Computed values

DFT (r2SCAN) predicts that MoZn6 [Fm-3m] has a shear modulus of 51.8 GPa, a Young's modulus of 134 GPa, a Poisson ratio of 0.29, a density of 7.33 g/cm³, a hydrostatic bulk modulus of 109 GPa and a universal anisotropy index of 1.2. DFT (r2SCAN) predicts that BaAg3Ga2 [#63] has a field gradient Vzz (Ba) of -6.01 ×10²¹ V/m², a field gradient's asymmetry (Ba) of 0.64, a quadrupole coupling size (Ba) of 34.3 MHz, a highest NQR line (Ba) of 18.3 MHz, a field gradient Vzz (Ga) of 3.35 ×10²¹ V/m² and a field gradient's asymmetry (Ga) of 0.75. HSE06 + spin-orbit coupling predicts that conduction electrons in Cd2P3Cl [#15] has a highest power factor over relaxation time (300 K) of 5.0 ×10¹⁰ W/(m K² s), a highest power factor over relaxation time (600 K) of 14 ×10¹⁰ W/(m K² s) and a highest power factor over relaxation time (900 K) of 24 ×10¹⁰ W/(m K² s). DFT (r2SCAN) predicts that LaSc3S6 [P21/m] has an energy above hull of 32 meV/atom, a cohesive energy of 5.64 eV/atom and a density of 3.65 g/cm³.